First-principles data

1. trigonal Ba<sub>3</sub>MnHf<sub>2</sub>O<sub>9</sub> (barium manganese hafnium oxide) [P-3m1, No. 164]: r²SCAN+U gravimetric heat capacity at constant volume (298 K) 0.316 J/(g K)
2. tetragonal intermetallic Pd<sub>2</sub>PtGa [P4/mmm, No. 123]: r²SCAN unscreened Drude ħω_p 4.91 eV, smallest principal Drude plasma energy ħω_p 4.84 eV, plasmonic quality factor −ε<sub>1</sub>/ε<sub>2</sub> at 633 nm 0.07, solar absorptance α<sub>s</sub> (opaque) 38 %, visible light transmission (VLT) through a 10 nm film 13 %, width of the hyperbolic region 0.00 eV
3. triclinic FeNbF<sub>6</sub> (iron niobium fluoride) [P-1, No. 2]: r²SCAN+U calculated direct band gap deformation potential ∂E<sub>g</sub>,dir/∂ln V -0.20 eV, relative change in magnetic moment per unit volumetric strain, (dM/M)/(dV/V) 0.01, bulk modulus B 10.7 GPa
4. tetragonal ordered Mg<sub>0.5</sub>Zn<sub>0.5</sub>O [P4/mmm, No. 123], -3% uniaxial strain along [110]: HSE calculated band-gap energy 3.4 eV; vs experimental value: Mg0.5Zn0.5O (alloy): band gap 4.5 eV (film, metastable solid solution)
5. trigonal intermetallic YMgPt<sub>2</sub>Al<sub>2</sub> [P-3m1, No. 164]: r²SCAN ε<sub>1</sub> at 633 nm -6.0, ε″(633 nm) 11
6. tetragonal intermetallic WPtCd [P4/nmm, No. 129], +1.5% biaxial strain in the (001) plane: GGA-PBEsol electronic density of states near the Fermi level (within about 0.2 eV) 0.495 states/eV per atom, E<sub>strain</sub> 8.999 meV per atom, average in-plane stress (tensile positive) 5.213 GPa
7. monoclinic Sr<sub>2</sub>GaRuO<sub>6</sub> (strontium gallium ruthenium oxide) [C2/m, No. 12]: r²SCAN occupation n_4s per Ga atom 0.5, centre of gravity of the occupied Ga 4s states with respect to the top of the valence band -7.31 eV, occupation n_4p per Ga atom 0.7, centre of gravity of the occupied Ga 4p states with respect to the top of the valence band -4.89 eV, occupation n_4d per Ru atom 5.6, centre of gravity of the occupied Ru 4d states with respect to the top of the valence band -4.39 eV
8. monoclinic Nb<sub>2</sub>RhIrGe<sub>2</sub> (niobium rhodium iridium germanide) [Pm, No. 6]: r²SCAN occupation n_4d per Nb atom 4.1, centre of gravity of the occupied Nb 4d states with respect to the top of the valence band -2.26 eV, occupation n_4d per Rh atom 8.2, centre of gravity of the occupied Rh 4d states with respect to the top of the valence band -3.12 eV, occupation n_5d per Ir atom 7.9, centre of gravity of the occupied Ir 5d states with respect to the top of the valence band -3.28 eV
9. Al3P2As [I-4m2], -0.5% biaxial strain in the (110) plane: PET-OMat-S (machine-learned potential) atomic volume 22 Å³ per atom
10. cubic MgTi<sub>4</sub>O<sub>8</sub> (magnesium titanium oxide) [F-43m, No. 216]: r²SCAN+U pressure derivative of the band gap -27.1 meV/GPa, calculated dE_g/d ln V 3.42 eV, calculated direct band gap deformation potential ∂E<sub>g</sub>,dir/∂ln V 2.12 eV, relative change in magnetic moment per unit volumetric strain, (dM/M)/(dV/V) 0.48, bulk modulus B 126 GPa
11. orthorhombic intermetallic CaLaNi<sub>2</sub>Al<sub>4</sub> [Amm2, No. 38]: r²SCAN V<sub>zz</sub> at the Ca nucleus -3.08 ×10²¹ V/m², Ca-site field-gradient asymmetry parameter 0.76, magnitude of e²qQ/h at the Ca site 3.04 MHz, highest ν<sub>NQR</sub>(Ca) 0.611 MHz, V<sub>zz</sub> at the La nucleus 12.9 ×10²¹ V/m², La-site field-gradient asymmetry parameter 0.88
12. BaSnO2 [P21/c], (010) surface: r²SCAN E<sub>surf</sub> 0.2 J/m^2
13. cubic K<sub>2</sub>HfTaO<sub>6</sub> (potassium hafnium tantalum oxide) [Fm-3m, No. 225], cesium dopant on a potassium site, 1 in 8: GGA-PBEsol electronic density of states near the Fermi level (within about 0.4 eV) 0.538 states/eV per atom
14. β-(Al<sub>x</sub>Ga<sub>1−x</sub>)<sub>2</sub>O<sub>3</sub> (x = 0.375)/β-(Al<sub>x</sub>Ga<sub>1−x</sub>)<sub>2</sub>O<sub>3</sub> (x = 0.625) interface, coherently strained to (001)-oriented β-Al<sub>0.75</sub>Ga<sub>1.25</sub>O<sub>3</sub>: a dielectric-dependent hybrid + spin-orbit coupling (remark: this method failed a lab check: barrier for holes) valence band offset ΔE<sub>v</sub> (positive if lower in the second layer) 0.152 eV
15. C3H3LiMnO6 [P213]: r²SCAN+U+rVV10 E<sub>hull</sub> 141 meV per atom, mass per unit volume 2.02 g/cc
16. chalcopyrite magnesium germanium phosphide: r²SCAN piezoelectric stress coefficient e<sub>33</sub> maximized over crystal orientation 0.16 C m⁻², longitudinal piezoelectric d constant maximised over direction 1.7 pC/N, largest piezoelectric shear constant d 4.6 pC/N, magnitude of the hydrostatic piezoelectric strain constant 0.0 pC/N, highest longitudinal piezoelectric coefficient g 18.0 mV m/N, max. coupling kt² 0.2 %